Simulation summary

We ran PET-MAD-S 1.6 (machine-learned potential) on SnSi4Ge3C2 (#44) and found that its unit cell volume is 345.2 Å³ and its number of formula units Z is 2.